Formula, Symmetry, Functional, Remark, Result
Li5IO6, C2/m, DFT (PBE), -, M_tot per f.u. 0.00 Bohr magnetons
Rh2CuH3, P-3m1, DFT (r2SCAN), -, magnetic moment 0.00 μB per formula unit
V4O5(PO4)2, P1, r²SCAN+U, -, net magnetic moment 4.00 μB/formula unit
CrHfC2, I41/amd, HSEsol, another spin order may be lower, net moment 1.93 μB/formula unit
SrBe2Si2O7, Pmn21, DFT (PBEsol), -, magnetic moment 0.00 μB/formula unit
CuCo2Ni2, C2/m, DFT (r2SCAN), another spin order may be lower, net moment per formula unit 4.92 μB
L12 MnPt3, -, DFT (r2SCAN), -, net moment per formula unit 4.63 μB
Ba2Cu2VF12, P-1, r²SCAN+U, -, M_tot 0.00 μB per formula unit